DFT results

With DFT-PBE, we obtain for KMnSe2 (C2/c) a total magnetic moment of 0.00 μB per formula unit.